| formula | symmetry | functional | remark | highest zone-center phonon [cm⁻¹] |
|---|---|---|---|---|
| CaMn2Si2N | I4/mmm | GGA-PBEsol | not the ground state; without LO-TO splitting | 968 |